First-principles data

Within DFT (r2SCAN), Mn2RhN in R3m is found to have an interband ε2 (0.5 eV) of 97, an interband ε2 (0.75 eV) of 82, an interband ε2 (1 eV) of 49, an interband ε2 (1.25 eV) of 34, an interband ε2 (1.5 eV) of 25 and an interband ε2 (2 eV) of 18.
LiAmSe2 in R-3m was studied in DFT (r2SCAN), where its wavelength (dip in reflectance) equals 420 nm and its reflectance (dip in reflectance) equals 15 %.
Within DFT (r2SCAN), Ta$_{8}$Rh in I4/mmm is found to have a states at Fermi level with spin-orbit coupling of 0.84 per eV per atom and a cohesive energy with spin-orbit coupling of 7.43 eV/atom.
Within DFT (r2SCAN), the Ta 4f core level of aluminum tantalate in C2/m (reference: tantalum, in space group 229) is found to have a binding energy from the valence band top of 23.47 eV, a binding energy shift of 1.87 eV, an initial state part of the shift of -0.31 eV and a screening part of the shift of 2.18 eV.
Within r²SCAN+rVV10, Rb$_{2}$K$_{2}$OAt$_{2}$ in I4/mmm is found to have a nearest neighbours (K–O) of 2.68 Å, a nearest neighbours (Rb–O) of 2.68 Å and a nearest neighbours (K–At) of 3.75 Å.
Na$_{2}$CaHgSb$_{2}$ in Pmc2$_{1}$ was studied in r²SCAN+rVV10, where its bulk modulus equals 35 GPa.
Within DFT (r2SCAN), CuZr$_{2}$MoN$_{4}$ in P$\bar{1}$ is found to have a formation energy of -1.09 eV/atom.
Within hybrid DFT (HSE06), Nb3O7Cl in Pnma is found to have a calculated band gap of 3.35 eV.
Within DFT (r2SCAN), Mg$_{5}$Pt$_{6}$Ag in Immm is found to have a resistivity times mean free path along worst axis of 12.7 ×10⁻¹⁶ Ω m².
Within r²SCAN+rVV10, La$_{4}$PdPTe$_{2}$ in P2/m is found to have a reflectance (450 nm) of 30 %, a reflectance (550 nm) of 34 %, a reflectance (633 nm) of 26 % and a reflectance (650 nm) of 25 %.
Within DFT (r2SCAN), Ba$_{2}$InAlO$_{5}$ in Imma is found to have an elastic constant (C44) of 53.4 GPa, an elastic constant (C55) of 63.6 GPa and an elastic constant (C66) of 59.4 GPa.
Within MACE-MPA-0 (machine-learned potential), TiWAl$_{6}$ in C2/m (+0.5% uniaxial strain along [100]) is found to have a volume of 14.9 Å³/atom.